Computed values

At the r2SCAN+rVV10 level, hexagonal BN(0001)/BAs(111)B shows an interface dipole of -0.410 eV.